Calculated properties

Task: estimate the r²SCAN shifted to the HSE06 gap result for AuCrGeS<sub>3</sub> (#63).
Answer: refractive index at long wavelengths 3.61, electronic permittivity 13.0, refractive index at 589 nm 4.50, birefringence at long wavelengths 0.251, birefringence at 589 nm 0.349 and onset of direct absorption at 1 per μm 1.33 eV